## Pd2LaSi3 in I4/mmm
r²SCAN results
nearest neighbours (Si–Si): 2.33 Å
nearest neighbours (Pd–Si): 2.42 Å
nearest neighbours (La–Si): 3.21 Å

## ZnBa2Si2O7 in C2/c
r²SCAN results
shear modulus: 36.3 GPa
Young's modulus: 95.4 GPa
Poisson ratio: 0.31
density: 4.72 g/cm³
hydrostatic bulk modulus: 83.4 GPa
universal anisotropy index: 0.74
experimental value: ZnBa2Si2O7 (C2/c): density 4.75 g/cm³ (Eu-doped)